Task: estimate the DFT-r2SCAN result for the 6H-zinc monoselenide (101̄0) surface (top layer a half-occupied layer of ZnSe, then ZnSe).
Answer: outer atoms move out from slab middle (Zn) -0.56 Å and outer atoms move out from slab middle (Se) 0.20 Å

Q: What does DFT-r2SCAN give for Ca₃Co₅Al₂Si₅ in Pmm2, no. 25?
A: The energy of formation is -0.45 eV per atom.

Q: What does r2SCAN + spin-orbit coupling give for p-type carriers in indium(II) sulfide (InS) in P6₃/mmc, no. 194?
A: The Seebeck coefficient at 300 K (doping 1e+18 per cm³) is 468 μV/K, the Seebeck coefficient at 300 K (doping 1e+19 per cm³) is 273 μV/K and the Seebeck coefficient at 300 K (doping 1e+20 per cm³) is 105 μV/K.

Q: What does r2SCAN+D3(BJ) give for a sheet of Cu2SnCl6 in R-3 (1 layer)?
A: The cleavage energy is 0.26 J/m².

Q: What does r2SCAN + spin-orbit coupling give for p-type carriers in strontium titanium trioxide (SrTiO₃) in P4mm, no. 99?
A: The Seebeck coefficient at 300 K (doping 1e+18 per cm³) is 672 μV/K, the Seebeck coefficient at 300 K (doping 1e+19 per cm³) is 475 μV/K, the Seebeck coefficient at 300 K (doping 1e+20 per cm³) is 289 μV/K and the Seebeck coefficient at 300 K (doping 1e+21 per cm³) is 140 μV/K.

Q: What does r2SCAN+rVV10 give for InHf₂Te₄ in P2/m, no. 10?
A: The elastic constant (C44) is 20.4 GPa, the elastic constant (C55) is 21.2 GPa, the elastic constant (C66) is 31.3 GPa, the elastic constant (C15) is -10.4 GPa, the elastic constant (C25) is 9.3 GPa and the elastic constant (C35) is -1.6 GPa.

Task: estimate the DFT-r2SCAN result for Nb8Co2RhSb4 in I-42m.
Answer: nearest neighbours (Co–Co) 2.47 Å, nearest neighbours (Rh–Sb) 2.58 Å and nearest neighbours (Nb–Co) 2.59 Å

Task: estimate the DFT-r2SCAN result for ZnPtTeO₆ in P3̄1c, no. 163 (at 600 K).
Answer: median free path (heat carriers) 18 nm, median speed (heat carriers) 2.9 km/s and median lifetime (heat carriers) 6.3 ps

Task: estimate the DFT-r2SCAN result for Sr3Rh3P2 in Pnma.
Answer: states at the Fermi level 0.35 per eV per atom

Q: What does DFT-r2SCAN give for Y₂Ru in P6̄2m, no. 189?
A: The plasma frequency is 1.40 eV, the rms Fermi velocity is 2.71 ×10⁵ m/s, the resistivity times mean free path is 72.6 ×10⁻¹⁶ Ω m², the lowest plasma frequency is 1.25 eV, the highest plasma frequency is 1.46 eV and the resistivity times mean free path along best axis is 66.9 ×10⁻¹⁶ Ω m².

Q: What does r2SCAN with HSE06 band edges give for Tm on the Zn site in ZnWO₃F₂ in Cmcm, no. 63 (remark: further charges may be stable)?
A: The unpaired electrons outside 4f shells (charge +1) is 0.00 and the unpaired electrons outside 4f shells (charge 0) is 1.

Task: estimate the DFT-HSE06 result for PO₂ in P2₁/m, no. 11.
Answer: calculated least direct gap 6.23 eV and calculated band gap with spin-orbit coupling 6.17 eV

Q: What does DFT-r2SCAN give for SrAg₅Sn₂ in Immm, no. 71?
A: The electrons per atom (filled shells, Ag 4d) is 9.8, the band centre from the Fermi level (filled shells, Ag 4d) is -4.89 eV, the electrons per atom (filled shells, Sn 5s) is 1.6, the band centre from the Fermi level (filled shells, Sn 5s) is -7.51 eV, the electrons per atom (filled shells, Sn 5p) is 3.4 and the band centre from the Fermi level (filled shells, Sn 5p) is -2.52 eV.

Q: What does DFT-r2SCAN give for Ag₂BeSnS₄ in I4̄, no. 82?
A: The electrons per atom (filled shells, Ag 4d) is 9.8, the band centre from the valence band top (filled shells, Ag 4d) is -2.88 eV, the electrons per atom (filled shells, Sn 5s) is 1.2, the band centre from the valence band top (filled shells, Sn 5s) is -8.51 eV, the electrons per atom (filled shells, Sn 5p) is 1.9 and the electrons per atom (filled shells, S 3p) is 4.7.

Task: estimate the DFT-r2SCAN result for a small electron polaron in FeSbSe in P2₁/c, no. 14 (remark: no self-trapped carrier was found).
Answer: trapping energy 0.00 eV

Q: What does DFT-r2SCAN give for the (101) surface of EuCo2As2 in I4/mmm (ending in half a plane of Eu over Co)?
A: The outer atoms move out from slab middle (Eu) is -0.17 Å.

Q: What does DFT-r2SCAN give for CoNi₃Cu₄ in R3m, no. 160?
A: The energy of formation is 0.05 eV per atom.

Task: estimate the rev-vdW-DF2 result for Hf₂Ge in I4/mcm, no. 140.
Answer: energy of formation -0.64 eV per atom

Q: What does r2SCAN+rVV10 give for K2BaSiTe4 in I-42m?
A: The electron mass (in the ab plane) is 0.46 m_e and the electron mass (along c) is 0.32 m_e.

Task: estimate the DFT-r2SCAN result for Ta₃Mn in Immm, no. 71.
Answer: field gradient Vzz (Mn) 1.47 ×10²¹ V/m², field gradient's asymmetry (Mn) 0.22, quadrupole coupling size (Mn) 11.8 MHz and highest NQR line (Mn) 3.49 MHz

Q: What does DFT-r2SCAN give for Th₃Ge₂ in P4/mbm, no. 127?
A: The unscreened plasma energy of free electrons is 3.08 eV, the least unscreened plasma energy over polarisations is 2.88 eV, the lowest plasmon is 14.84 eV, the plasmonic quality −ε1/ε2 at 633 nm is 0.18, the sunlight absorbed by an opaque piece is 38 % and the daylight through a 10 nm film is 21 %.

Q: What does r2SCAN+rVV10 give for cubic MgO (100) on tetragonal Cu₂CdGeTe₄ (001)?
A: The work of separation is 0.413 J/m², the shortest distance across is 2.04 Å and the interface dipole is -0.800 eV.

Task: estimate the DFT-r2SCAN result for RbFeTc₂O₈ in P3̄m1, no. 164.
Answer: Curie temperature 303 K, mean field temperature 556 K, Curie Weiss temperature 556 K and magnon bandwidth 142 meV

Q: What does DFT-r2SCAN give for Mg8B5N10I in Imma (at 300 K)?
A: The cubic forces at classical thermal displacements percent of harmonic is 16, the four phonon percent of heat carrying phonons scattering is 9 and the tunnelling percent of conductivity is 7.